DFT results

1. ZnNa2Br4 (space group Pnma): DFT-PBEsol volume of the unit cell (Z = 4) 824.7 Å³, volume per atom 29.45 Å³
2. YAl3Hf2N4 (space group Cm): HSE06+D3(BJ) volume of the unit cell 248.0 Å³, number of formula units Z 2, volume per atom 12.40 Å³
3. L12 SnPd3: PET-OMat-S (machine-learned potential) volume of the unit cell 65.90 Å³, number of formula units Z 1
4. Zr4Ca3SrN8 (space group C2/m): DFT-PBEsol volume of the unit cell 422.2 Å³, number of formula units Z 2
5. Ni4GeSn (space group P-6m2): DFT-PBEsol volume of the unit cell 74.93 Å³, number of formula units Z 1
6. antifluorite Ir2P: DFT-PBE volume of the unit cell (12 atoms) 174.4 Å³
7. C18H8N4Te2 (space group C2/m): rVV10 volume of the unit cell 704.2 Å³, number of atoms in the cell 64, volume per atom 11.00 Å³
8. CdNaAgSiS4 (space group I-4): Hartree-Fock volume of the unit cell (Z = 2) 407.6 Å³, volume per atom 25.48 Å³
9. Sn6NiLa2 (space group Amm2): DFT-r2SCAN volume of the unit cell (18 atoms) 480.4 Å³
10. α-cristobalite SiO2 (space group P43212): SevenNet-l3i5 (machine-learned potential) volume of the unit cell (12 atoms) 185.0 Å³
11. Sn2Ir2Ba2N (space group C2/m): DFT-r2SCAN volume of the unit cell 360.6 Å³, number of formula units Z 2
12. Rb2PdBiAs (space group Amm2): DFT (LDA) volume of the unit cell 631.7 Å³, number of atoms in the cell 20
13. Au4Nb (space group I4/m): r2SCAN-L volume of the unit cell (Z = 2) 178.1 Å³
14. rock-salt LiBr (space group Fm-3m): DFT-PBE volume of the unit cell (Z = 4) 167.3 Å³
15. PdSc2 (space group P-62m): DFT-PBE volume of the unit cell 188.5 Å³, number of formula units Z 3
16. Au5CuZr3 (space group I4mm): DFT-r2SCAN volume of the unit cell 328.7 Å³, number of formula units Z 2
17. NbW2TiC4 (space group Pmm2): DFT (LDA) volume of the unit cell 81.54 Å³, number of formula units Z 1
18. GaRhFeTa (space group F-43m): DFT-r2SCAN volume of the unit cell (Z = 4) 225.6 Å³
19. V2Ba3O8 (space group R-3m): rev-vdW-DF2 volume of the unit cell (hexagonal axes) 616.2 Å³, number of formula units Z 3
20. NiCoSi4 (space group C2/m): DFT-PBEsol volume of the unit cell 303.4 Å³, number of formula units Z 4
21. cubic perovskite TiCaO3: PET-OMat-S+D3(BJ) (machine-learned potential) volume of the unit cell 57.61 Å³, number of formula units Z 1, volume per atom 11.52 Å³
22. zinc blende ZnS (space group F-43m): mBEEF volume of the unit cell 159.8 Å³, number of formula units Z 4
23. WLuSr2O6 (space group C2/m): HISS volume of the unit cell 269.6 Å³, number of atoms in the cell 20
24. V4Mn3Os (space group Pmmm): DFT-r2SCAN volume of the unit cell 108.0 Å³, number of atoms in the cell 8
25. CoKN (space group P63/mmc): DFT-r2SCAN volume of the unit cell (Z = 2) 155.9 Å³
26. Ge5Si7 (space group P3m1): DFT-PBE volume of the unit cell (Z = 1) 260.5 Å³
27. Ru2VTa (space group P4/mmm): DFT-PBEsol volume of the unit cell 57.25 Å³, number of formula units Z 1, volume per atom 14.31 Å³
28. Ni6UGe6 (space group P6/mmm): rVV10 volume of the unit cell (Z = 1) 189.7 Å³
29. SnTaCs3P4 (space group Cmm2): DFT-r2SCAN volume of the unit cell 686.3 Å³, number of atoms in the cell 18, volume per atom 38.13 Å³
30. CdLa2SiO6 (space group P4/mmm): PET-OMat-S (machine-learned potential) volume of the unit cell (10 atoms) 129.2 Å³
31. CeIrSi (space group I41md): DFT-PBEsol volume of the unit cell (Z = 4) 237.0 Å³
32. AuPt2Ru (space group P4/mmm): optPBE-vdW volume of the unit cell (4 atoms) 63.84 Å³